Simulation summary

Calculations on V7S8 in P-1, no. 2 with r2SCAN meta-GGA yield a V–S nearest-neighbor distance of 2.41 Å.
Calculations on SrGaAsO in P63mc, no. 186 with r2SCAN meta-GGA yield a root mean square atomic displacement (O, ∥ c, 298 K) of 0.089 Å and a root-mean-square displacement of oxygen perpendicular to the c axis at 298 K of 0.099 Å.
With r²SCAN+rVV10, we obtain for R-3m RbNdSe2(10-14) on Fd-3m Si(110) an ideal work of separation (W_sep) of 0.719 J/m2, a shortest nearest-neighbour distance across the interface of 2.36 Å and an interfacial dipole shift of -1.55 eV.
Calculations on NH4CdCl3-type SrHfSe3 with r²SCAN+rVV10 yield an effective mass of electrons of 0.51 m0.